| crystal | space group | method | remark | result |
|---|---|---|---|---|
| wurtzite CuBr | - | GFN1-xTB (tight binding) | - | cell volume 98.11 Å³; number of atoms in the cell 4 |
| SnCSi$_2$O$_8$ | #6 | DFT-PBEsol | - | unit cell volume 128.9 Å³; number of atoms in the cell 12 |
| GaIn$_6$Mg | #123 | DFT-r2SCAN | - | volume of the conventional unit cell (Z = 1) 194.5 Å³ |
| L21 MnFe2Ga | Fm-3m | DFT-PBEsol | not the ground state | unit cell volume 176.8 Å³; number of formula units Z 4; volume per atom 11.05 Å³ |
| Fe$_2$CuLiF$_8$ | #2 | r2SCAN+U | - | unit-cell volume (12 atoms) 136.0 Å³; volume per atom 11.33 Å³ |
| Ru$_4$FeMnTa$_2$ | #139 | DFT-PBEsol | - | cell volume V (16 atoms) 227.0 Å³; volume per atom 14.19 Å³ |
| AuIrHf$_4$ | #123 | DFT-PBEsol | - | unit cell volume (Z = 1) 114.6 Å³ |
| BiSeI | #186 | r2SCAN+D3(BJ) | - | unit cell volume 209.1 Å³; number of formula units Z 2 |
| InSc$_2$N$_3$ | #164 | DFT (LDA) | - | unit cell volume (6 atoms) 68.29 Å³ |
| HfTe$_2$ | #186 | r2SCAN+rVV10 | - | volume of the conventional unit cell (6 atoms) 188.2 Å³ |
| Au$_5$Rb | #191 | DFT-r2SCAN | - | unit cell volume (6 atoms) 131.8 Å³; volume per atom 21.97 Å³ |
| In$_2$BC$_2$ | #139 | optB88-vdW | - | volume of the unit cell (10 atoms) 140.6 Å³ |
| SnAl$_2$MgO$_6$ | #164 | PBE+D3(BJ) | - | unit cell volume (10 atoms) 112.7 Å³ |
| GaMn$_2$Ta | #225 | BEEF-vdW | - | conventional cell volume 216.1 Å³; number of atoms in the cell 16; volume per atom 13.50 Å³ |
| Cd2SeTe | R-3m | PET-OMat-S (machine-learned potential) | - | unit-cell volume (hexagonal axes) 315.2 Å³; number of formula units Z 3; volume per atom 26.27 Å³ |
| InMgCaSr | #216 | DFT-r2SCAN | - | cell volume (16 atoms) 507.4 Å³ |